First-principles data

crystal  symmetry  functional  volume of the unit cell [Å³]  number of atoms in the cell  volume per atom [Å³]
hexagonal AlCu  P-6m2  PET-OMat-S (machine-learned potential)  27.07  2  13.53